Calculated properties

When TiFe$_4$In (F$\bar{4}$3m) is calculated with r2SCAN+rVV10 (remark: doubtful), the formation energy is -0.11 eV per atom.

We ran DFT (r2SCAN) on Rh$_3$CuGa$_4$ (I4/mmm) and found that its bulk modulus is 175 GPa.

When Cu$_2$BeGeS$_4$ (I$\bar{4}$2m) (at 600 kelvin) is calculated with DFT (r2SCAN), the lattice thermal conductivity (a) is 4.1 W/(m K), the lattice thermal conductivity (b) is 4.1 W/(m K) and the lattice thermal conductivity (c) is 3.7 W/(m K).

We ran r2SCAN+U on Mg14CrVO16 (Pmmm) and found that its largest spin moment within a sphere is 3.14 μB.

We ran vdW-DF-C09 on ordered Ta$_{0.5}$Nb$_{0.5}$Mo$_4$ (P4/m) (under biaxial strain of +1% in the (100) plane) and found that its calculated band gap is 0.00 eV.

We ran r2SCAN+rVV10 on GeB$_2$O$_5$ (P1) and found that its electron effective mass is 0.60 electron masses.

We ran r2SCAN+U on Cu$_3$RhF$_8$ (P1) and found that its other spins edge below the valence band top is 1.16 eV and its other spins edge above the conduction band bottom is 1.25 eV.

We ran r2SCAN+U on In$_2$Cr$_3$O$_8$ (C2/m) and found that its elastic constant (C46) is -5.6 GPa.